Simulation summary

crystal; symmetry; theory; bare plasma frequency ω_pl [eV]; rms electron group velocity at E_F [×10⁵ m/s]; ρ_0 × λ [×10⁻¹⁶ Ω m²]; minimum plasma frequency [eV]; maximum plasma frequency [eV]; electrical resistivity times electron mean free path (ρ·λ) for transport along the best axis [×10⁻¹⁶ Ω m²]
TiAu6Al; C2/m; r2SCAN; 2.90; 4.21; 27.2; 2.33; 3.25; 21.0